monoclinic In2Ga3Sb3N8 in Pm
functional: PET-OMAD-S (machine-learned potential)
conventional cell volume (16 atoms): 237.6 Å³

rhombohedral AgInS2 in R3m
functional: DFT (r2SCAN)
conventional cell volume (hexagonal axes): 263.0 Å³
number of formula units Z: 3